First-principles data

Compound  Symmetry  Functional  Result
LaBiCu2O2Se2  P4mm  r2SCAN  energy above the ground-state hull 8 meV atom⁻¹; cohesive energy per atom 4.56 eV atom⁻¹; density ρ 7.78 g cm⁻³; energy of formation including the spin-orbit interaction -1.410 eV atom⁻¹
RbEu(SO4)2  C2/c  r2SCAN  Vzz(Rb) 1.73 ×10²¹ V/m²; EFG asymmetry parameter η at the Rb site 0.99; Rb quadrupolar coupling magnitude 5.58 MHz; max. NQR freq. (Rb) 3.21 MHz; Vzz(S) 0.62 ×10²¹ V/m²; EFG asymmetry parameter η at the S site 0.22